We ran r²SCAN on VPd2Pt8 (C2/m) and found that its d_NN(V–Pt) is 2.67 Å, its smallest platinum–platinum separation d_min is 2.69 Å and its d_NN(Pd–Pt) is 2.76 Å.
We ran r²SCAN on NNbTi2Zn (P4/mmm) and found that its d_NN(Ti–N) is 2.01 Å, its d_NN(Nb–N) is 2.17 Å and its d_NN(Nb–Zn) is 2.85 Å.
We ran r²SCAN on Au6Mg5Sc (Immm) and found that its d_NN(Mg–Au) is 2.84 Å and its d_NN(Sc–Au) is 2.85 Å.
When CoGa10Y2 (I4/mmm) is calculated with r²SCAN, the smallest gallium–gallium separation d_min is 2.40 Å, the d_NN(Co–Ga) is 2.45 Å and the d_NN(Y–Ga) is 3.05 Å.
We ran r2SCAN+rVV10 on α-bismuth monobromide (C2/m) and found that its d_NN(Bi–Br) is 2.91 Å and its smallest bismuth–bismuth separation d_min is 3.00 Å.
We ran r²SCAN on Mg2Pt5Sb (Pbam) and found that its d_NN(Mg–Pt) is 2.69 Å and its d_NN(Pt–Sb) is 2.71 Å.
We ran r2SCAN+rVV10 on indium monotelluride (C2/m) and found that its smallest indium–indium separation d_min is 2.77 Å and its d_NN(In–Te) is 2.83 Å.
We ran r²SCAN on ordered Mg1.5Zn3.5Au2 (C2/m) and found that its d_NN(Au–Zn) is 2.59 Å, its smallest zinc–zinc separation d_min is 2.59 Å, its d_NN(Mg–Zn) is 2.77 Å and its d_NN(Mg–Au) is 2.78 Å.
We ran r²SCAN on MgZrPd2Cu2Al2 (P-4m2) and found that its d_NN(Cu–Al) is 2.67 Å, its d_NN(Mg–Cu) is 2.67 Å, its d_NN(Pd–Al) is 2.70 Å and its d_NN(Zr–Pd) is 2.70 Å.
When BeF3Tl (Pnma) is calculated with r²SCAN, the d_NN(Be–F) is 1.52 Å and the d_NN(Tl–F) is 2.73 Å.
When Co2Ge2Pd (P4/mbm) is calculated with r²SCAN, the d_NN(Co–Ge) is 2.41 Å and the d_NN(Pd–Ge) is 2.57 Å.
We ran r2SCAN+rVV10 on AuPuRbS3 (Cmcm) and found that its d_NN(Au–S) is 2.39 Å, its d_NN(Pu–S) is 2.71 Å and its d_NN(Rb–S) is 3.32 Å.
When Ca3Mg2Pd3 (P6_3/mcm) is calculated with r²SCAN, the d_NN(Ca–Pd) is 2.77 Å and the smallest magnesium–magnesium separation d_min is 2.92 Å.
We ran r2SCAN+rVV10 on AgBa2Se5Zr (Cmc2_1) and found that its d_NN(Ag–Se) is 2.52 Å, its d_NN(Zr–Se) is 2.63 Å and its d_NN(Ba–Se) is 3.17 Å.
We ran r²SCAN on Cu2Au8Al (C2/m) and found that its d_NN(Cu–Au) is 2.66 Å and its d_NN(Au–Al) is 2.68 Å.
We ran r2SCAN+rVV10 on AlS2Sn (P3m1) and found that its d_NN(Al–S) is 2.36 Å and its d_NN(Sn–S) is 2.56 Å.